DFT results

Calculations on Sn2NbHf3C2 [No. 156] with r2SCAN yield a colour CIELAB (L*) of 74, a colour CIELAB (a*) of 1, a colour CIELAB (b*) of 0.00 and a colour CIELAB (C*) of 1.
With vdW-DF-cx, we obtain for TlHCl2 [P21/m] (remark: doubtful: it relaxed to a cell whose proportions differ from the given one's by over 8%) an energy of formation of -0.90 eV/atom.
With r2SCAN+U, we obtain for v_V[0] in V2TiO4 [No. 227] (vanadium-rich environment) a defect formation energy of 1.54 eV.
Calculations on Ir3Sc3Ge2Si [No. 189] with r2SCAN yield an interband ε2 (0.5 eV) of 20, an interband ε2 (0.75 eV) of 13, an interband ε2 (1 eV) of 19, an interband ε2 (1.25 eV) of 15, an interband ε2 (1.5 eV) of 16 and an interband ε2 (2 eV) of 16.